{"formula": "rhombohedral Pd-In-Sn compound PdInSn", "sg": "R3̄m, rhombohedral", "case": "no spin", "xc": "r2SCAN", "cell volume per atom [Å^3/atom]": 22.2}
{"formula": "norsethite BaMg(CO₃)₂", "sg": "R3̄c, rhombohedral", "xc": "r2SCAN", "calculated bandgap energy [eV]": 4.98}
{"formula": "MgS", "sg": "F-43m", "xc": "HSE06", "enthalpy of formation [eV per atom]": -1.57, "measured": "MgS (Fm-3m): formation enthalpy = -347 kJ/mol (298 K)"}
{"formula": "monoclinic Ta₂W₄C₅N", "sg": "Cm, monoclinic", "xc": "r2SCAN", "mass density [g/cc]": 15.12, "mean nearest-neighbour (NN) spacing [Å]": 2.195, "lattice parameter along the a axis [Å]": 5.901, "lattice constant b [Å]": 5.706, "lattice parameter c [Å]": 7.783, "∠(a, c) of the conventional cell [deg]": 100.9}